DFT-HSE06 gives Sr7Ag8Cd(AsO4)8 (Cm) a cell volume of 1691 Å³ and a number of formula units Z of 2.

PET-OMAD-S (machine-learned potential) gives K5AuO2Te (P4/mmm) a cell volume (9 atoms) of 261.2 Å³.

r2SCAN+D4 gives NaICl2 (C2/c) a cell volume (Z = 4) of 476.3 Å³.

r2SCAN+rVV10 predicts that CaCdVO3Te (P21) has a cell volume of 1408 Å³ and a number of atoms in the cell of 70.

DFT-PBEsol predicts that Pt4Ag2InGa (P4/mmm) has a cell volume of 252.1 Å³, a number of formula units Z of 2 and a volume per atom of 15.76 Å³.

DFT-PBE predicts that Ta2NbMn8Al (P3m1) has a cell volume of 154.6 Å³ and a number of formula units Z of 1.

DFT-PBEsol gives CdHgSeTe (Pmm2) a cell volume of 125.8 Å³, a number of formula units Z of 1 and a volume per atom of 31.46 Å³.

DFT-r2SCAN gives InGaNSb (P3m1) a cell volume of 86.81 Å³ and a number of formula units Z of 1.